DFT results

Formula; Symmetry; Method; Remark; Result
orthorhombic Cs₂MnS₂; Ibam; DFT (PBE); not the ground state; "volume of the conventional unit cell 679.8 Å³; number of formula units Z 4"
tetragonal KAlTe₂; I4/mcm; r2SCAN meta-GGA; -; volume of the conventional unit cell (Z = 4) 523.8 Å³